Calculated properties

1. Sr2CuAl in R3m: r2SCAN+rVV10 density of states within about 0.2 eV of the Fermi energy 0.867 states/eV per atom, Fermi velocity averaged over the Fermi surface 3.467 10⁵ m/s
2. palladium sulfide Pd3S8 in R-3: r2SCAN meta-GGA compression modulus 76 GPa
3. defect chalcopyrite zinc selenogallate: HSE06 hybrid DFT theoretical bandgap 2.52 eV; vs measured: band gap = 2.2 eV (defect chalcopyrite, 298 K, approximate)
4. rubidium sodium ruthenium fluoride Rb2NaRuF6 in Fm-3m: r2SCAN meta-GGA net magnetic moment μ 0.00 μB/atom
5. yttrium iridium platinum germanide Y2IrPt3Ge4 in P-4m2: r2SCAN meta-GGA shear modulus G 48.6 GPa, Young's modulus 132 GPa, Poisson ratio (ν) 0.36, crystallographic density Dx 11.4 g/cm³, bulk modulus (K) 156 GPa, A^U 0.50
6. magnesium cadmium oxide MgCd3O4 in P-43m, Al substituting for Mg: r2SCAN with HSE06 band edges (remark: Its formation energy is below zero at every Fermi level, so either the crystal takes up this defect in bulk, or a competing phase that would limit it isn't listed) trap level Et − Ev (0/+) 1.80 eV, trap depth Ec − Et (0/+) 0.03 eV
7. Ti3MoCuNi in I4/mmm, +2% biaxial strain in the (110) plane: EAM (force field) (remark: doubtful: it relaxed to a cell whose proportions differ from the given one's by over 8%) wavenumber of the lowest-lying optical phonon at the Brillouin zone centre (negative if imaginary) 73.17 cm⁻¹
8. Te2Se in P63mc, freestanding sheet, number of layers: 1: rVV10 cleavage energy Ecl 0.47 J m-2